Calculated properties

Pt2AuAl (P4/mmm) / EAM (force field) / lowest ω$_{opt}$(Γ) (< 0 if imaginary) 79.29 1/cm
C12H8MnN2O4 (C2/c) / r2SCAN+rVV10 / a-axis hole effective mass 15 m_0 / m*$_{h}$,b 47 m_0
intermetallic VIr$_{3}$Al$_{2}$ (P4/mmm) / r2SCAN+SOC / magnetic anisotropy energy density 0.59 MJ/m³ / MAE 0.30 meV per magnetic atom
MgNi2F6 (P-31m) / r2SCAN+U and HSE06 / vibrational frequency with the highest IR intensity 417 1/cm / intensity of the strongest IR band 694 km/mol / summed IR intensity ΣI_IR 2087 km/mol / highest LO frequency of the IR-active modes 559 1/cm
inverse spinel nickel ferrite (Imma) / HSE06 / theoretical minimum direct energy gap 3.02 eV
intermetallic Cu$_{4}$InSn$_{2}$Bi (Pmm2) / r2SCAN / theoretical electronic band gap 0.00 eV
GaBSbAs (Pmm2) / LDA / theoretical electronic band gap 0.00 eV
intermetallic Co$_{7}$Cu$_{3}$ (P3m1), Ni substitutional on Co (site 7 of 7), 14.3% Ni doping / r2SCAN / N(E) within ~0.4 eV of E$_{F}$ 0.666 states/eV per atom / spin polarization around the Fermi energy -59.13 % / total spin moment m$_{s}$ of the cell 11.01 μ_B / maximum local spin moment 1.848 μ_B